{"formula": "CsK2Pt3P2", "sg": "R-3m", "xc": "r2SCAN+rVV10", "N_5d(EF) of Pt in states/(eV·Pt atom)": 0.67, "N_3p(EF) of P in states/(eV·P atom)": 1.09}
{"formula": "Y2Rh4GaGe3", "sg": "P-4m2", "xc": "DFT-r2SCAN", "N_4d(EF) of Y in states/(eV·Y atom)": 0.90, "N_4d(EF) of Rh in states/(eV·Rh atom)": 0.54, "N_4s(EF) of Ga in states/(eV·Ga atom)": 0.041, "N_4p(EF) of Ga in states/(eV·Ga atom)": 0.53, "N_4s(EF) of Ge in states/(eV·Ge atom)": 0.057, "N_4p(EF) of Ge in states/(eV·Ge atom)": 0.45}
{"formula": "Pt2Sn3", "sg": "P63/mmc", "xc": "DFT-r2SCAN", "N_5d(EF) of Pt in states/(eV·Pt atom)": 0.19, "N_5s(EF) of Sn in states/(eV·Sn atom)": 0.082, "N_5p(EF) of Sn in states/(eV·Sn atom)": 0.25}
{"formula": "TiCuZn", "sg": "P-62m", "xc": "DFT-r2SCAN", "N_3d(EF) of Ti in states/(eV·Ti atom)": 0.97, "N_3d(EF) of Cu in states/(eV·Cu atom)": 0.094, "N_3d(EF) of Zn in states/(eV·Zn atom)": 0.011}
{"formula": "V12Au3Si", "sg": "Pmmm", "xc": "DFT-r2SCAN", "N_3d(EF) of V in states/(eV·V atom)": 1.17, "N_5d(EF) of Au in states/(eV·Au atom)": 0.19, "N_3p(EF) of Si in states/(eV·Si atom)": 0.14}
{"formula": "B2 USb", "xc": "r2SCAN+rVV10", "N_6d(EF) of U in states/(eV·U atom)": 0.069, "N_5f(EF) of U in states/(eV·U atom)": 0.33, "N_5s(EF) of Sb in states/(eV·Sb atom)": 0.001, "N_5p(EF) of Sb in states/(eV·Sb atom)": 0.065}
{"formula": "Sr5RhAg", "sg": "P21/m", "xc": "DFT-r2SCAN", "N_4d(EF) of Sr in states/(eV·Sr atom)": 0.50, "N_4d(EF) of Rh in states/(eV·Rh atom)": 0.19, "N_4d(EF) of Ag in states/(eV·Ag atom)": 0.018}
{"formula": "Ti2FeAl3", "sg": "P63/mmc", "xc": "DFT-r2SCAN", "N_3d(EF) of Ti in states/(eV·Ti atom)": 1.32, "N_3d(EF) of Fe in states/(eV·Fe atom)": 0.88, "N_3p(EF) of Al in states/(eV·Al atom)": 0.13}
{"formula": "Ag4Ga3", "sg": "R-3", "xc": "DFT-r2SCAN", "N_4d(EF) of Ag in states/(eV·Ag atom)": 0.058, "N_4s(EF) of Ga in states/(eV·Ga atom)": 0.097, "N_4p(EF) of Ga in states/(eV·Ga atom)": 0.38}
{"formula": "La2Rh3Bi5", "sg": "Cmc21", "xc": "r2SCAN+rVV10", "N_5d(EF) of La in states/(eV·La atom)": 0.29, "N_4f(EF) of La in states/(eV·La atom)": 0.073, "N_4d(EF) of Rh in states/(eV·Rh atom)": 0.42, "N_6s(EF) of Bi in states/(eV·Bi atom)": 0.058, "N_6p(EF) of Bi in states/(eV·Bi atom)": 0.28}
{"formula": "Co2Ga5", "sg": "P63/mmc", "xc": "DFT-r2SCAN", "N_3d(EF) of Co in states/(eV·Co atom)": 0.23, "N_4s(EF) of Ga in states/(eV·Ga atom)": 0.013, "N_4p(EF) of Ga in states/(eV·Ga atom)": 0.056}
{"formula": "La4PdCu", "sg": "P4/mcc", "xc": "DFT-r2SCAN", "N_5d(EF) of La in states/(eV·La atom)": 0.97, "N_4f(EF) of La in states/(eV·La atom)": 0.096, "N_4d(EF) of Pd in states/(eV·Pd atom)": 0.12, "N_3d(EF) of Cu in states/(eV·Cu atom)": 0.064}
{"formula": "Mg3Rh2Ga9", "sg": "Immm", "xc": "DFT-r2SCAN", "N_4d(EF) of Rh in states/(eV·Rh atom)": 0.47, "N_4s(EF) of Ga in states/(eV·Ga atom)": 0.040, "N_4p(EF) of Ga in states/(eV·Ga atom)": 0.24}
{"formula": "MgZr2Pd9", "sg": "P4/mmm", "xc": "DFT-r2SCAN", "N_4d(EF) of Zr in states/(eV·Zr atom)": 0.45, "N_4d(EF) of Pd in states/(eV·Pd atom)": 0.26}
{"formula": "Pd8CuAs2", "sg": "Cm", "xc": "DFT-r2SCAN", "N_4d(EF) of Pd in states/(eV·Pd atom)": 0.34, "N_3d(EF) of Cu in states/(eV·Cu atom)": 0.25, "N_4s(EF) of As in states/(eV·As atom)": 0.089, "N_4p(EF) of As in states/(eV·As atom)": 0.42}
{"formula": "Ca3Zn4Si4", "sg": "Immm", "xc": "DFT-r2SCAN", "N_3d(EF) of Ca in states/(eV·Ca atom)": 0.33, "N_3d(EF) of Zn in states/(eV·Zn atom)": 0.009, "N_3p(EF) of Si in states/(eV·Si atom)": 0.21}
{"formula": "Ag2FeF6", "sg": "P42/mnm", "xc": "r2SCAN+U", "N_4d(EF) of Ag in states/(eV·Ag atom)": 1.24, "N_3d(EF) of Fe in states/(eV·Fe atom)": 0.071, "N_2p(EF) of F in states/(eV·F atom)": 0.19}
{"formula": "Y2Zn3Sn", "sg": "Fmmm", "xc": "DFT-r2SCAN", "N_4d(EF) of Y in states/(eV·Y atom)": 1.17, "N_3d(EF) of Zn in states/(eV·Zn atom)": 0.013, "N_5s(EF) of Sn in states/(eV·Sn atom)": 0.008, "N_5p(EF) of Sn in states/(eV·Sn atom)": 0.13}
{"formula": "Sc11Ni4Zn9", "sg": "Cmmm", "xc": "DFT-r2SCAN", "N_3d(EF) of Sc in states/(eV·Sc atom)": 0.81, "N_3d(EF) of Ni in states/(eV·Ni atom)": 0.24, "N_3d(EF) of Zn in states/(eV·Zn atom)": 0.012}
{"formula": "RuAuAl2", "sg": "Cmmm", "xc": "DFT-r2SCAN", "N_4d(EF) of Ru in states/(eV·Ru atom)": 0.60, "N_5d(EF) of Au in states/(eV·Au atom)": 0.091, "N_3p(EF) of Al in states/(eV·Al atom)": 0.19}
{"formula": "Zr2NiPd3Al2", "sg": "P3m1", "xc": "DFT-r2SCAN", "N_4d(EF) of Zr in states/(eV·Zr atom)": 1.04, "N_3d(EF) of Ni in states/(eV·Ni atom)": 0.34, "N_4d(EF) of Pd in states/(eV·Pd atom)": 0.17, "N_3p(EF) of Al in states/(eV·Al atom)": 0.81}
{"formula": "CaNiGe2", "sg": "Cmcm", "xc": "DFT-r2SCAN", "N_3d(EF) of Ca in states/(eV·Ca atom)": 0.27, "N_3d(EF) of Ni in states/(eV·Ni atom)": 0.53, "N_4s(EF) of Ge in states/(eV·Ge atom)": 0.049, "N_4p(EF) of Ge in states/(eV·Ge atom)": 0.34}
{"formula": "Y4Co3Zn", "sg": "Pmm2", "xc": "DFT-r2SCAN", "N_4d(EF) of Y in states/(eV·Y atom)": 0.58, "N_3d(EF) of Co in states/(eV·Co atom)": 0.44, "N_3d(EF) of Zn in states/(eV·Zn atom)": 0.012}
{"formula": "MnFeSb6", "sg": "C2/m", "xc": "r2SCAN+rVV10", "N_3d(EF) of Mn in states/(eV·Mn atom)": 0.030, "N_3d(EF) of Fe in states/(eV·Fe atom)": 0.035, "N_5s(EF) of Sb in states/(eV·Sb atom)": 0.002, "N_5p(EF) of Sb in states/(eV·Sb atom)": 0.007}